Simulation summary

With r2SCAN meta-GGA, we obtain for Ba2AgSn6 (space group P-3m1) an elastic shear modulus of 16.3 GPa, a Young's modulus (Y) of 43.0 GPa, a ν of 0.32, a density ρ of 6.80 g cm⁻³, a bulk modulus of 37.2 GPa and a Ranganathan–Ostoja-Starzewski anisotropy index of 0.73. Calculations on G-phase Ta6Fe16Si7 (space group Fm-3m) with r2SCAN meta-GGA yield an elastic shear modulus of 98 GPa and a Young's modulus (Y) of 252 GPa.